DFT results

According to r²SCAN, MgMnCu4Al2 (P4/mmm) (remark: not the ground state) has a volume of the unit cell of 106.8 Å³, a number of formula units Z of 1 and a volume per atom of 13.35 Å³.

At the PBEsol level, Na2H4InO4Cl (P4/nmm) shows a unit-cell volume of 315.1 Å³, a number of formula units Z of 2 and a volume per atom of 13.13 Å³.

According to r2SCAN+D3(BJ), C5H5Cl3GaN (P21/c) has a unit-cell volume (60 atoms) of 877.4 Å³ and a volume per atom of 14.62 Å³.

According to r²SCAN, TiPtSi (F-43m) has a volume of the unit cell (12 atoms) of 202.3 Å³ and a volume per atom of 16.86 Å³.

At the r2SCAN+U level, CaCrO3 (Pnma) shows a cell volume of 209.8 Å³ and a number of atoms in the cell of 20.

At the vdW-DF-cx level, SrTiNi2P2 (R3m) shows a volume of the unit cell (hexagonal axes, Z = 3) of 306.1 Å³.

According to r2SCAN+U, LiMgCrF6 (P-31c) has a volume of the unit cell (18 atoms) of 185.8 Å³ and a volume per atom of 10.32 Å³.

According to MS-B86bl, MoIrPt8 (P4/m) has a unit cell volume of 148.1 Å³ and a number of atoms in the cell of 10.

At the r²SCAN level, Pd4CoNiIn6 (I4/mmm) shows a conventional cell volume of 402.8 Å³, a number of formula units Z of 2 and a volume per atom of 16.78 Å³.

According to PBE, BaSrZr2O6 (P4/mmm) has a unit-cell volume of 148.7 Å³ and a number of formula units Z of 1.

According to r²SCAN, Ba2Pt4Si (I-4m2) has a unit-cell volume of 349.3 Å³ and a number of formula units Z of 2.

At the PET-OMat-S (machine-learned potential) level, ScCu2 (I4/mmm) shows a unit cell volume of 90.88 Å³ and a number of formula units Z of 2.

According to r2SCAN+U, denningite-type CuMnTe4O10 has a unit cell volume (Z = 4) of 985.0 Å³.

At the AM05 level, Mn2Al3Si3O11(OH)3 (P21/m) shows a volume of the unit cell (Z = 2) of 456.0 Å³.

At the r²SCAN level, CaNi2Si (Pnma) shows a volume of the unit cell of 243.7 Å³ and a number of formula units Z of 4.

At the PBEsol level, Cu2NiO4 (Imma) shows a cell volume (28 atoms) of 271.5 Å³ and a volume per atom of 9.697 Å³.